Simulation summary

Crystal; Space group; Case; Functional; γ [mJ/(mol K²)]
VFeBi; No. 194; -; PBEsol+DMFT; 27.813
RhCo3Ni2Ga6; No. 139; biaxially strained by -1.5% in the (110) plane; PBEsol+DMFT; 34.33
V6Sn2O; No. 164; using the Ti6Sn2O cell parameters; PBEsol+DMFT; 24.912
Pt5Ni2; I4/mmm; +0.5% uniaxial strain along [110]; PBEsol+DMFT; 40.726